Computed values

ZnCaRbF6 (Imma) by HSE06 -> calculated lowest direct bandgap 1.90 eV
NaMgCuH4 (P21/m) by r²SCAN -> unsigned quadrupole coupling constant (QCC) of Mg 5.37 MHz, maximum magnesium nuclear quadrupole resonance (NQR) frequency 1.50 MHz, electric field gradient (EFG) Vzz at copper nuclei 1.23 ×10²¹ V/m², quadrupole asymmetry parameter for copper 0.77, unsigned quadrupole coupling constant (QCC) of Cu 6.56 MHz, maximum copper nuclear quadrupole resonance (NQR) frequency 3.59 MHz
IrFeSr4O8 (Cmmm) by r²SCAN+U -> mean Sr Bader volume 16.5 Å3, mean Fe Bader volume 7.2 Å3, mean Ir Bader volume 10.8 Å3, mean O Bader volume 13.7 Å3
WVTa2 (Fm-3m) by r²SCAN -> fractional change in magnetic moment per fractional change in volume 2.69, inverse volume compressibility 200 GPa
C4H8N10O4 (P2_1/c) by r²SCAN+rVV10 -> E_hull 210 meV atom⁻¹, E_coh 4.52 eV atom⁻¹, mass density 1.79 g cm⁻³
SnSc3Cs3S8 (R-3m) by r²SCAN+rVV10 -> E_hull 40 meV atom⁻¹, E_coh 4.60 eV atom⁻¹, mass density 3.74 g cm⁻³, ΔHf (incl. SOC) -1.729 eV atom⁻¹
InLaAs (P4/nmm) by r²SCAN+rVV10 -> calculated band gap Eg 0.00 eV
W3NiB4 (Cm), shear strain of +3.6% between the [100] and [010] directions by r²SCAN -> N(E) within ~0.2 eV of EF 0.339 states/eV per atom, energy relative to the unstrained structure 7.750 meV atom⁻¹, shear stress 6.904 GPa
CsKAgBr3 (P21/m) by r²SCAN+rVV10 -> number of 5p electrons per cesium atom in filled states 6.0, DOS-weighted average of E − E_VBM over occupied Cs 5p states -6.77 eV, number of 3p electrons per potassium atom in filled states 6.0, DOS-weighted average of E − E_VBM over occupied K 3p states -11.70 eV, number of 4d electrons per silver atom in filled states 9.9, DOS-weighted average of E − E_VBM over occupied Ag 4d states -2.14 eV
Na6P4O10·4H2O (P-1) by r²SCAN -> stiffness matrix element C24 3.2 GPa, stiffness matrix element C25 1.0 GPa, stiffness matrix element C26 1.1 GPa, stiffness matrix element C34 -7.8 GPa, stiffness matrix element C35 -1.7 GPa, stiffness matrix element C36 3.8 GPa
KNaLi2S2O8 (P2_12_12_1) by r²SCAN -> mean K Bader volume 19.6 Å3, mean Na Bader volume 9.0 Å3, mean Li Bader volume 3.1 Å3, mean S Bader volume 3.5 Å3, mean O Bader volume 17.0 Å3
RaCo3V2O10H2 (R-3m) by r²SCAN+U shifted to the HSE06 gap -> refractive index at 589 nm (E ⊥ c) 2.06, real part of the refractive index for E ∥ c at 589 nm 2.10
NiTaGe (P-62m) by TPSS (remark: doubtful: it includes the strain energy of another functional's geometry) -> total energy with respect to the Pnma structure 80.57 meV atom⁻¹
AsF4 (P1), at a pressure of 1.5 GPa by DD-r²SCANH+SOC -> calculated lowest direct band-gap energy E_dir 9.258 eV
SnBeAsP (I2_12_12_1), Sb replacing Sn (SbSn) by r²SCAN with HSE06 band edges (remark: further charges may be stable) -> photoluminescence linewidth at 300 K for recombination of a valence-band hole with the defect in charge state 0 0.28 eV
HgZnCuBSe4 (I-4), -0.5% strain applied along the [100] axis by r²SCAN -> mean atomic volume 20.9 A^3/atom
Cs2LaCuCl6 (Fm-3m) by r²SCAN+rVV10 -> first-neighbor distance r(Cu–Cl) 2.51 Å, first-neighbor distance r(La–Cl) 2.76 Å, first-neighbor distance r(Cs–Cl) 3.73 Å
Mn(CO3)2 (manganese(IV) carbonate) (P2_1/c), absolute temperature 600 K by r²SCAN+U -> lattice thermal conductivity (κl) along [100] 5.8 W/mK, κL along b 1.8 W/mK, κph ∥ c 4.3 W/mK
Gd2HfS5 (Pnma) by r²SCAN -> elastic shear modulus 48.4 GPa, elastic modulus (E) 123 GPa, lateral contraction ratio ν 0.27, mass density 6.59 g cm⁻³, inverse volume compressibility 88.0 GPa, universal anisotropy index (5G_V/GR + KV/KR − 6) 0.12
RbCaH3 (Pm-3m) by r²SCAN shifted to the HSE06 gap -> energy at which direct absorption first reaches 10 per micrometre 4.65 eV, direct-transition absorption coefficient α(589 nm) 0.00 per μm, maximum theoretical PV efficiency for a 0.5-micrometer-thick absorber (direct absorption only) 0.0 %
Ta (P63/mmc), Ti substituting for Ta (16-fold site), 1 in 36 by PBEsol -> ΔE_sub 0.56 eV
tetragonal Bi2O2Se(103)/monoclinic BaTi2O5(001) stack by r²SCAN+rVV10 with HSE06 band edges -> valence band discontinuity ΔEv (positive if higher in the film) 0.902 eV, conduction band discontinuity ΔEc (positive if higher in the film) -1.72 eV
AgPt5As (P4/mmm) by r²SCAN -> σ_abs/V for a small spherical nanoparticle in water at λ = 400–700 nm 16 μm²/μm³, σ_abs/V for a small spherical nanoparticle in water at λ = 700–1350 nm 3.7 μm²/μm³
Sr2CaP2 (Ibam), La on Ca's site, in the growth that favours it most by r²SCAN+rVV10 with HSE06 band edges (remark: further charges may be stable) -> formation energy ΔEf with the Fermi level at the center of the bandgap 0.85 eV
orthorhombic SiS2(010)/trigonal La2O2Se(01-11) stack by r²SCAN+rVV10 with HSE06 band edges -> valence band discontinuity ΔEv (positive if higher in the film) -2.14 eV, conduction band discontinuity ΔEc (positive if higher in the film) -1.53 eV
V2Ag3LiK2O8 (P-4) by LAK -> calculated band gap Eg 2.28 eV
GaInBi2O6 (P2_1/c) by r²SCAN -> unsigned quadrupole coupling constant (QCC) of In 60.2 MHz, maximum indium nuclear quadrupole resonance (NQR) frequency 9.61 MHz, electric field gradient (EFG) Vzz at gallium nuclei 0.99 ×10²¹ V/m², quadrupole asymmetry parameter for gallium 0.80, unsigned quadrupole coupling constant (QCC) of Ga 4.08 MHz, maximum gallium nuclear quadrupole resonance (NQR) frequency 2.25 MHz
Ga2NP (R3m), +1.5% isotropic strain within the (0001) plane by HISS -> mean atomic volume 15.7 A^3/atom
In2Sn5 (Immm), (100) surface, 6.7 Å film by WC (remark: doubtful: it includes the strain energy of another functional's geometry) -> surface energy 0.39 J m-2
Cu4SrAs2 (R-3m) by r²SCAN -> absorptive part of the interband relative permittivity at 0.5 eV 11, absorptive part of the interband relative permittivity at 0.75 eV 4.1, absorptive part of the interband relative permittivity at 1 eV 3.9, absorptive part of the interband relative permittivity at 1.25 eV 5.9, absorptive part of the interband relative permittivity at 1.5 eV 16, absorptive part of the interband relative permittivity at 2 eV 19
PdZr2N (Cmcm) by r²SCAN -> K0 184 GPa
MgCrSi2O6 (C2/c) by r²SCAN+U -> largest sphere-integrated spin magnetic moment 3.16 μ_B